NiPtAl4 (space group P4/mmm)
functional: r2SCAN
total spin moment: 0.00 μB/formula unit

MnAs2PO9 (space group C2/c)
functional: PBE+U
net magnetic moment: 0.00 μB/formula unit

Tb16FeP15 (space group Im-3m)
functional: PBEsol
remark: 4f moments left out; the magnetic order is undecided
total magnetic moment per formula unit: 0.00 μB

LaErCu2Si2 (space group P-3m1)
functional: HSE06
remark: another spin order may be lower
total spin moment: 3.05 μB per formula unit

Rb2MgSnO4 (space group Pnnm)
functional: r²SCAN+rVV10
magnetic moment: 0.00 μB per formula unit

Be2GaGeSiN5 (space group P21)
functional: r2SCAN
total spin moment per formula unit: 0.00 μB

TlYCu2F8 (space group I422)
functional: r2SCAN
magnetic moment: 0.00 μB per formula unit

Cr5F13 (space group C2/m)
functional: r²SCAN+U
total spin moment: 0.00 μB/formula unit